First-principles data

Y10HfN12 [I4mm] | GGA-PBEsol | magnetic moment 0.00 μB per formula unit
CuPdCo [P3m1] | GGA-PBE (remark: another spin order may be lower) | total spin moment 1.97 μB per formula unit
MoPt2-type VPt2 [Immm] | vdW-DF2 | magnetic moment 0.00 μB per formula unit
Mn2PtRu [F-43m] | AM05 (remark: not the ground state; doubtful) | magnetic moment 4.75 μB/formula unit
CdNaP [F-43m] | r²SCAN | total magnetic moment per formula unit 0.00 μB
Zn2Ni9Fe3P7 [P-6] | r²SCAN | total magnetic moment 0.00 μB per formula unit
PbNi6Y12 [Im-3] | r²SCAN (remark: the magnetic order is undecided) | total magnetic moment 1.80 μB per formula unit
Re2Ta3C3 [I4/mmm] | GGA-PBE | magnetic moment 0.00 μB per formula unit
V4CuO10 [C2/m] | r²SCAN (remark: the magnetic order is undecided) | total spin moment per formula unit 0.00 μB
Ni7PdSi8 [P-1] | r²SCAN | magnetic moment 0.00 μB/formula unit
potassium metagallate [Pna2_1] | r²SCAN | net moment 0.00 μB/formula unit
PtZnS2 [P4_2/mmc] | HSEsol | total magnetic moment 0.00 μB per formula unit